## Ac3AlO6 (Cmc21)
HSE06 results
calculated band gap E_g: 5.18 eV

## Li4SrTeS2 (R-3m)
HSE06 results
calculated band gap E_g: 2.86 eV

## matlockite-type SrFBr (P4/nmm, tetragonal)
HSE06@PBE results
calculated band gap E_g: 6.40 eV

## Mo2W2S7Se (Pm, monoclinic)
rev-vdW-DF2 results
calculated band gap E_g: 0.75 eV

## AcBC2N2 (C2/c, monoclinic)
PBEsol results
calculated band gap E_g: 0.49 eV

## HgTlLi3Te3 (Pmm2, orthorhombic)
HSE06 results
calculated band gap E_g: 1.63 eV

## PbBi2O4Br2 (I4/mmm)
r²SCANh results
calculated band gap E_g: 0.95 eV

## elpasolite-type AlNaRb2F6
DD-RSH-CAM with spin-orbit coupling results
calculated band gap E_g: 13.89 eV

## Ca2P2S6 (P2_1/c, monoclinic)
HSE06 results
calculated band gap E_g: 4.23 eV

## PuMgCs2O6 (I4/mmm, tetragonal)
r²SCAN results
calculated band gap E_g: 0.00 eV

## BiSI (Pmmn, orthorhombic)
HSE06 results
calculated band gap E_g: 1.89 eV
experiment: BiSI (Pnma): optical gap 1.58 eV (light polarised E perpendicular to c)

## LaS (P6_3/mmc, hexagonal)
LDA (VWN) results
calculated band gap E_g: 0.00 eV
experiment: LaS (Fm-3m): band gap 0 eV (a metal, no gap)

## ZrSi5N8 (Pm, monoclinic), (100) in-plane biaxial strain of -1.6%
HSE06@PBE results
calculated band gap E_g: 3.97 eV

## ZnSe, uniaxially strained by +2% along [001]
GW (G₀W₀@PBE) results
calculated band gap E_g: 2.30 eV
experiment: unstrained ZnSe (F-43m): band gap 2.58 eV (298 K, direct)

## Ir2CsGe2 (I4/mmm, tetragonal)
r²SCAN results
calculated band gap E_g: 0.00 eV

## HfLa2O5 (C2/c, monoclinic)
PBE results
calculated band gap E_g: 3.33 eV